Computed values

| Crystal | Symmetry | Method | Result |
|---|---|---|---|
| YSc<sub>2</sub>N<sub>3</sub> | P-3m1 | DFT-PBE | unit cell volume (Z = 1) 75.49 Å³ |
| La<sub>2</sub>Zn<sub>6</sub>SiGe | Amm2 | DFT (r2SCAN) | unit cell volume 380.2 Å³; number of atoms in the cell 20; volume per atom 19.01 Å³ |
| CuNi<sub>2</sub>GeO<sub>6</sub> | R3 | r²SCAN+U | volume of the unit cell (hexagonal axes) 282.9 Å³; number of atoms in the cell 30 |
| GaB<sub>2</sub>N<sub>2</sub>As | P3m1 | SevenNet-l3i5 (machine-learned potential) | cell volume V 61.92 Å³; number of atoms in the cell 6; volume per atom 10.32 Å³ |
| hafnium oxide (HfO<sub>2</sub>) | P3<sub>1</sub>21 | PET-OMAD-S (machine-learned potential) | cell volume (Z = 3) 217.8 Å³; volume per atom 24.20 Å³ |
| Hg3Zn3Se5Te | P3m1 | PET-OMAD-S (machine-learned potential) | volume of the conventional unit cell (12 atoms) 317.3 Å³ |
| Pb<sub>4</sub>ZnS<sub>4</sub>Se | Cm | PET-OMat-S (machine-learned potential) | volume of the conventional unit cell (20 atoms) 555.7 Å³ |
| ScZrCu<sub>2</sub>Si<sub>4</sub> | P4mm | DFT-PBEsol | cell volume V 121.2 Å³; number of atoms in the cell 8 |
| WZrSTe<sub>3</sub> | P3m1 | r²SCAN+rVV10 | unit cell volume 154.6 Å³; number of formula units Z 1 |
| Rb<sub>2</sub>Sc<sub>2</sub>PaS<sub>6</sub> | C2/m | r²SCAN+rVV10 | unit-cell volume 601.3 Å³; number of formula units Z 2; volume per atom 27.33 Å³ |
| MgScAgNi | F-43m | PET-OMat-S (machine-learned potential) | unit cell volume 274.2 Å³; number of atoms in the cell 16; volume per atom 17.14 Å³ |
| MgY2Al | Immm | DFT-PBEsol | cell volume V (8 atoms) 193.3 Å³ |
| rock-salt lithium iodide | - | SCAN | volume of the conventional unit cell 218.3 Å³; number of formula units Z 4 |
| Lu<sub>2</sub>SnS<sub>4</sub> | P4<sub>1</sub>2<sub>1</sub>2 | DFT (r2SCAN) | volume of the conventional unit cell (Z = 4) 728.8 Å³; volume per atom 26.03 Å³ |
| rhombohedral SbI3 | R-3 | r²SCAN+D3(BJ) | unit cell volume (hexagonal axes) 999.2 Å³; number of atoms in the cell 24 |
| Y3BiO6 | Ia-3 | DFT (r2SCAN) | volume of the unit cell 1237 Å³; number of formula units Z 8 |
| Sr<sub>2</sub>CaInN<sub>3</sub> | P4/mmm | DFT-PBEsol | unit cell volume (7 atoms) 131.3 Å³ |
| Hf4CN2 | I4/mmm | hybrid DFT (HSE06) | unit cell volume 189.8 Å³; number of formula units Z 2 |
| Ba5Sr4Mg | P4/mmm | DFT (r2SCAN) | volume of the conventional unit cell 582.1 Å³; number of formula units Z 1; volume per atom 58.21 Å³ |
| Na<sub>4</sub>NiSbO<sub>6</sub> | C2 | r²SCAN+U | unit cell volume 267.4 Å³; number of formula units Z 2 |
| Rb<sub>2</sub>MgBe<sub>2</sub>Se<sub>4</sub> | C2/m | DFT (r2SCAN) | cell volume V (18 atoms) 434.0 Å³; volume per atom 24.11 Å³ |
| NaCuNb<sub>2</sub>S<sub>4</sub> | R-3m | DFT (r2SCAN) | unit cell volume (hexagonal axes, 24 atoms) 431.0 Å³ |
| CaRu<sub>2</sub>Zn<sub>2</sub>B | P4/mmm | vdW-DF-cx | unit-cell volume (Z = 1) 93.91 Å³ |
| Ba<sub>2</sub>MgInAu<sub>4</sub>Zn<sub>4</sub> | C2/m | PET-OMat-S (machine-learned potential) | volume of the unit cell 566.0 Å³; number of formula units Z 2 |